Computed values

L10 PtZn (P4/mmm), at 2.5 GPa
functional: optB88-vdW
density of states within about 0.2 eV of the Fermi level: 0.227 states/eV per atom
mean Fermi velocity: 11.14 10⁵ m/s

TiTaGe2 (Pmmm, no. 47)
functional: r²SCAN
density of states within about 0.2 eV of the Fermi level: 0.695 states/eV per atom
mean Fermi velocity: 4.089 10⁵ m/s
Drude plasma energy (mean over directions): 5.559 eV
resistivity times mean free path, ρλ (mean over directions): 9.525 10⁻¹⁶ Ω m²

WC-type zirconium monotelluride
functional: GGA-PBE
remark: doubtful
density of states within about 0.2 eV of the Fermi level: 0.165 states/eV per atom

Cr3Si-type V3Au
functional: LAK
density of states within about 0.2 eV of the Fermi level: 1.431 states/eV per atom